At the r2SCAN meta-GGA level, ScGaRb2O4 (P2/m, monoclinic) shows a hole mass (harmonic mean over directions) of 1.282 m_e.
According to r2SCAN meta-GGA, Au2Ga2S3Se (C2) has a hole mass (harmonic mean over directions) of 0.844 m_e.
At the DFT-LDA level, C4H6N2O4 (P-1, triclinic) (P = 3 GPa) (remark: doubtful) shows a hole mass (harmonic mean over directions) of 2.990 m_e.
According to r²SCAN+SOC, Pb2SrTe3 (P-3m1, trigonal) has a hole mass (harmonic mean over directions) of 0.174 m_e.
According to DFT-LDA, AuK4Cl3 (Pm-3m, cubic) (remark: doubtful) has a hole mass (harmonic mean over directions) of 5.187 m_e.
At the AM05 level, SnGe2Te6 (C2/c, monoclinic) shows a hole mass (harmonic mean over directions) of 0.256 m_e.
According to r2SCAN meta-GGA, Tl4H2SeSBr2 (Pm, monoclinic) has a hole mass (harmonic mean over directions) of 0.755 m_e, a highest zone-centre vibration of the computed cell of 2626 cm⁻¹ and an energy of mixing from Tl2HSBr and Tl2HSeBr in the P21/m structure of 0.950 meV/atom.
At the r2SCAN meta-GGA level, GaAl2As3 (P3m1) (+3.6% biaxial strain in the (0001) plane) shows a hole mass (harmonic mean over directions) of 0.200 m_e and a mean in-plane stress, positive in tension of 5.433 GPa.